Computed values

| crystal | space group | method | remark | result |
|---|---|---|---|---|
| Ga5AlP6 | P3m1 | DFT-LDA | - | cell volume V (12 atoms) 236.7 Å³ |
| Hf2Zr3TaCu2 | I4mm | DFT (PBEsol) | - | unit cell volume 300.4 Å³; number of formula units Z 2; volume per atom 18.77 Å³ |
| beryllium telluride | F-43m | DFT (PBE) | - | conventional cell volume 181.8 Å³; number of formula units Z 4 |
| Rb4I7Cl | Amm2 | r2SCAN meta-GGA | - | volume of the conventional unit cell 1194 Å³; number of formula units Z 2 |
| SnPbS2 | P-3m1 | PET-MAD-S 1.6 (machine-learned potential) | - | volume of the unit cell 104.4 Å³; number of formula units Z 1 |
| cubic stannic oxide | Pa-3 | rigid-ion Morse (force field) | - | unit cell volume (Z = 4) 133.3 Å³; volume per atom 11.11 Å³ |
| cubic potassium tantalum oxide | - | revTPSS | - | conventional cell volume (5 atoms) 64.58 Å³ |
| SnCSi2S8 | P3m1 | DFT (PBEsol) | - | unit cell volume (Z = 1) 498.0 Å³; volume per atom 41.50 Å³ |
| Pt2AgSn | Fm-3m | r²SCAN-L | - | volume of the unit cell 277.4 Å³; number of formula units Z 4 |
| MgFe3O5 | Cmcm | PET-OMat-S (machine-learned potential) | not the ground state | unit-cell volume (36 atoms) 372.3 Å³ |
| Cs3Zn2CoF9 | R-3m | r²SCAN+U | - | volume of the unit cell (hexagonal axes) 743.9 Å³; number of formula units Z 3 |
| cadmium telluromolybdate | P-421m | DFT (PBEsol) | - | volume of the conventional unit cell 249.7 Å³; number of atoms in the cell 18; volume per atom 13.87 Å³ |
| lutetium oxide fluoride | R-3m | r²SCAN+D4 | - | cell volume (hexagonal axes, Z = 6) 246.2 Å³ |
| Fe5Pt2PdNi2 | Pmmm | PET-OMat-S (machine-learned potential) | - | unit cell volume (Z = 1) 125.4 Å³; volume per atom 12.54 Å³ |
| cubic antiperovskite MgNi3C | - | PBE0 | - | conventional cell volume 53.75 Å³; number of atoms in the cell 5 |
| NbVW | Imma | HSE06 hybrid DFT | - | volume of the conventional unit cell 192.9 Å³; number of atoms in the cell 12 |
| LiCuAl2Se2S2 | C2 | r2SCAN meta-GGA | - | conventional cell volume 327.7 Å³; number of formula units Z 2 |
| Hf3SnSe8 | C2/m | DFT-LDA | - | cell volume V 573.5 Å³; number of formula units Z 2; volume per atom 23.90 Å³ |
| C40 tantalum disilicide | P6222 | DFT (PBE) | - | unit cell volume 132.3 Å³; number of formula units Z 3; volume per atom 14.71 Å³ |
| Bi2Ni2O7 | Fd-3m | r2SCAN meta-GGA | - | unit cell volume (88 atoms) 1020 Å³ |
| Cs2PbYbCl6 | Fm-3m | r²SCAN+rVV10 | - | cell volume V (40 atoms) 1332 Å³ |
| platinum diarsenide | Pa-3 | r²SCAN+rVV10 | - | volume of the unit cell 214.9 Å³; number of atoms in the cell 12; volume per atom 17.91 Å³ |
| Y3CuPd2In3 | P-6 | PET-MAD-S 1.6 (machine-learned potential) | - | volume of the conventional unit cell 194.4 Å³; number of formula units Z 1 |
| SnGe2Si3N8 | Pm | DFT (PBEsol) | - | unit cell volume 167.6 Å³; number of formula units Z 1 |
| GdSF | P4/nmm | MACE-MPA-0 (machine-learned potential) | - | cell volume 103.4 Å³; number of formula units Z 2 |
| HgAsNI2 | Amm2 | rev-vdW-DF2 | - | unit cell volume 324.3 Å³; number of atoms in the cell 10; volume per atom 32.43 Å³ |
| ScTaNbO6 | P42nm | r2SCAN meta-GGA | - | unit cell volume 214.0 Å³; number of atoms in the cell 18 |
| Nb2WCN2 | Ima2 | SevenNet-l3i5 (machine-learned potential) | - | unit cell volume 265.3 Å³; number of atoms in the cell 24 |
| Cd3N2 | P-3m1 | HSE06 hybrid DFT | - | volume of the unit cell 75.73 Å³; number of formula units Z 1 |
| Na2ZnSnO4 | Pc | r2SCAN meta-GGA | - | unit cell volume 232.2 Å³; number of atoms in the cell 16 |
| BaNaCuO2 | C2/c | MACE-MPA-0 (machine-learned potential) | - | cell volume V 358.9 Å³; number of atoms in the cell 20 |
| Mg6PbO8 | Fm-3m | PBEsol+D3(BJ) | - | unit cell volume 625.6 Å³; number of formula units Z 4 |